formula, symmetry, functional, result
orthorhombic Ga3SbNAs3, Pmm2, PET-OMat-S (machine-learned potential), unit cell volume 177.7 Å³; number of formula units Z 1
trigonal NaInZrF6, P312, r2SCAN+SOC, unit cell volume 165.9 Å³; number of formula units Z 1
Sr2HfRuO6, C2/m, GGA-PBE, unit cell volume 263.4 Å³; number of formula units Z 2; volume per atom 13.17 Å³
trigonal Sc3SiTe2, P-3m1, r2SCAN+rVV10, unit cell volume 142.3 Å³; number of atoms in the cell 6
monoclinic RuAu5, C2/m, N12, unit cell volume (Z = 2) 200.3 Å³
HfZrSi4N8, Pm, PET-OMAD-S (machine-learned potential), unit cell volume 171.3 Å³; number of formula units Z 1
cubic Hf3Ti3Ru8Sn2, Pm-3m, r2SCAN+rVV10, unit cell volume 249.9 Å³; number of formula units Z 1
MgInAlSiAs4, I-4, HSE, unit cell volume 390.9 Å³; number of formula units Z 2